When tetragonal RhPt3 (space group I4/mmm) is calculated with r2SCAN, the single-crystal elastic constant C11 is 339 GPa, the single-crystal elastic constant C12 is 215 GPa, the single-crystal elastic constant C13 is 210 GPa, the single-crystal elastic constant C33 is 330 GPa, the single-crystal elastic constant C44 is 115 GPa and the single-crystal elastic constant C66 is 118 GPa.